When Ca5LaGa6 (Cmmm) is calculated with r²SCAN, the shear modulus is 28.9 GPa, the Young's modulus is 71.2 GPa, the Poisson ratio is 0.23, the density is 4.23 g/cm³, the hydrostatic bulk modulus is 44.3 GPa and the universal anisotropy index is 1.4.
When Co2Au3In2Bi (Pmm2) is calculated with MS-PBEl, the net moment is 0.41 μB/atom.
When TiRhZnAl (F-43m) is calculated with r²SCAN, the absorption of a small sphere in water (400 to 700 nm) is 13 μm²/μm³ and the absorption of a small sphere in water (700 to 1350 nm) is 1.8 μm²/μm³.
When Fr5CuO2Se (P4/mmm) is calculated with r2SCAN+rVV10, the hole mass (in the ab plane) is 1.7 m_e.
We ran r²SCAN on Zr2NiCu3Si4 (P-4m2) and found that its electrons per atom (filled shells, Zr 4d) is 3.3, its band centre from the Fermi level (filled shells, Zr 4d) is -2.75 eV, its electrons per atom (filled shells, Ni 3d) is 8.9, its band centre from the Fermi level (filled shells, Ni 3d) is -2.47 eV, its electrons per atom (filled shells, Cu 3d) is 9.7 and its band centre from the Fermi level (filled shells, Cu 3d) is -4.33 eV.
We ran PBEsol+DMFT on Mn2CoMg (F-43m) (remark: not the ground state) and found that its largest lasting moment of a d shell in the paramagnet is 3.511 μB and its largest instantaneous moment of a d shell is 3.668 μB.
When Ni3AgN (Pm-3m) (-3% equibiaxial strain in (001)) is calculated with HSE06, the calculated band gap is 0.00 eV.
We ran r2SCAN+rVV10 with HSE06 band edges on F on Se's site in SnSiSe3 (P21/c) (site 4e at 0.51 0.72 0.81, in the growth that favours it most) and found that its formation energy with Fermi level in mid gap is 1.05 eV.
When amorphous Sb28Ge13Ga6Te53 is calculated with r2SCAN+rVV10 (remark: a learned potential made the glass), the density is 5.76 g/cm³.
We ran r2SCAN+rVV10 with HSE06 band edges on hexagonal Ti5Si3(0001) deposited on cubic Cs2SnCl6(111) (remark: this method failed a lab check: a barrier's change between two metals on one substrate) and found that its electron barrier is 0.34 eV and its hole barrier is 3.58 eV.
We ran r2SCAN+rVV10 on rhombohedral YOF(0001) on a trigonal Sm2O2S(0001) substrate and found that its work of separation is 1.77 J/m², its shortest distance across is 2.28 Å and its interface dipole is 0.715 eV.
We ran r2SCAN+rVV10 on cubic Cu3NbS4(110) on a rhombohedral TeO3(01-12) substrate and found that its shortest distance across is 1.81 Å.